r2SCAN+D4 predicts that gold(I) iodide (AuI) [I41/amd, #141] has an electron effective mass in the lightest direction of 0.21 mₑ, an electron effective mass in the heaviest direction of 0.28 mₑ, an electron density-of-states effective mass of 0.25 mₑ, a splitting between the lowest and next conduction bands at the conduction band minimum of 0.54 eV, a closest approach in energy of the next band to the lowest conduction band in the vicinity of the CBM of 0.44 eV and a hole effective mass in the lightest direction of 0.83 mₑ.
r2SCAN meta-GGA gives BaMg4Sb2Te2 [R-3m, #166] an electron effective mass in the lightest direction of 0.32 mₑ, an electron effective mass in the heaviest direction of 1.13 mₑ, an electron density-of-states effective mass of 1.33 mₑ, a splitting between the lowest and next conduction bands at the conduction band minimum of 0.36 eV, a closest approach in energy of the next band to the lowest conduction band in the vicinity of the CBM of 0.02 eV and a hole effective mass in the lightest direction of 0.79 mₑ.
r2SCAN meta-GGA gives copper(I) tetraiodomercurate(II) (Cu2HgI4) [P-42m, #111] an electron effective mass in the lightest direction of 0.26 mₑ, an electron effective mass in the heaviest direction of 0.28 mₑ, an electron density-of-states effective mass of 0.27 mₑ, a splitting between the lowest and next conduction bands at the conduction band minimum of 2.51 eV, a closest approach in energy of the next band to the lowest conduction band in the vicinity of the CBM of 2.29 eV and a hole effective mass in the lightest direction of 1.09 mₑ.
r2SCAN meta-GGA predicts that NaMnBi [P4/nmm, #129] has an electron effective mass in the lightest direction of 1.08 mₑ, an electron effective mass in the heaviest direction of 1.09 mₑ, an electron density-of-states effective mass of 2.14 mₑ, a splitting between the lowest and next conduction bands at the conduction band minimum of 0.00 eV, a closest approach in energy of the next band to the lowest conduction band in the vicinity of the CBM of 0.00 eV and an abs(Ec↑ − Ec↓) of 0.00 eV.
r2SCAN+rVV10 gives Hg3Br2 [C2/m, #12] an electron effective mass in the lightest direction of 0.18 mₑ, an electron effective mass in the heaviest direction of 4.91 mₑ, an electron density-of-states effective mass of 1.95 mₑ, a splitting between the lowest and next conduction bands at the conduction band minimum of 1.25 eV, a closest approach in energy of the next band to the lowest conduction band in the vicinity of the CBM of 0.74 eV and a hole effective mass in the lightest direction of 0.98 mₑ.
r2SCAN+rVV10 predicts that K3AuSO4 [P-43m, #215] has an electron effective mass in the lightest direction of 0.80 mₑ, an electron effective mass in the heaviest direction of 0.80 mₑ, an electron density-of-states effective mass of 2.18 mₑ, a splitting between the lowest and next conduction bands at the conduction band minimum of 0.00 eV, a closest approach in energy of the next band to the lowest conduction band in the vicinity of the CBM of 0.00 eV and an abs(Ec↑ − Ec↓) of 0.00 eV.
DFT (PBE) predicts that KCu3S2 [C2/m, #12] has an electron effective mass in the lightest direction of 0.235 mₑ, an electron effective mass in the heaviest direction of 0.319 mₑ, an electron density-of-states effective mass of 0.257 mₑ, a splitting between the lowest and next conduction bands at the conduction band minimum of 0.80 eV, a hole effective mass in the lightest direction of 0.312 mₑ and a highest hole effective mass in any crystal direction of 8.573 mₑ.
r2SCAN meta-GGA gives CsSbO2 [C2/c, #15] an electron effective mass in the lightest direction of 0.94 mₑ, an electron effective mass in the heaviest direction of 1.28 mₑ, an electron density-of-states effective mass of 1.76 mₑ, a splitting between the lowest and next conduction bands at the conduction band minimum of 1.02 eV, a closest approach in energy of the next band to the lowest conduction band in the vicinity of the CBM of 0.77 eV and a hole effective mass in the lightest direction of 1.30 mₑ.
r2SCAN+rVV10 gives KHSe [R3m] an electron effective mass in the lightest direction of 0.34 mₑ, an electron effective mass in the heaviest direction of 0.37 mₑ, an electron density-of-states effective mass of 0.34 mₑ, a splitting between the lowest and next conduction bands at the conduction band minimum of 2.64 eV, a closest approach in energy of the next band to the lowest conduction band in the vicinity of the CBM of 2.52 eV and a hole effective mass in the lightest direction of 1.50 mₑ.